First-principles data

Q: What does DFT (r2SCAN) give for orthorhombic Hf3Mo (Immm, #71) (constrained to the Ti3Mo lattice)?
A: The lowest Γ-point phonon frequency excluding acoustic modes (imaginary reported as negative) is 35.89 1/cm.